{"formula": "Ti–Zr–W glass (39 at.% Ti, 32 at.% Zr and 29 at.% W)", "xc": "DFT (r2SCAN)", "remark": "a learned potential made the glass; some cells are partly ordered", "specific electrical resistance at 300 K (Kubo-Greenwood) [micro-ohm cm]": 149}
{"formula": "Mo–Ta glass (59 at.% Mo and 41 at.% Ta)", "xc": "DFT (r2SCAN)", "remark": "a learned potential made the glass", "specific electrical resistance at 300 K (Kubo-Greenwood) [micro-ohm cm]": 116}